{"formula": "GaAlP2", "sg": "P3m1", "xc": "DFT (PBEsol)", "S(298.15 K) [J/(mol K)]": 96.08}
{"formula": "Ca3La2Mg4", "sg": "P-3m1", "xc": "r2SCAN meta-GGA", "energy above hull (E_hull) [meV per atom]": 49, "cohesive energy [eV/atom]": 2.39, "Fermi-level density of states [per eV per atom]": 0.91, "bare linear specific-heat coefficient γb [mJ/(mol K²)]": 19.35, "density ρ [g cm⁻³]": 2.78}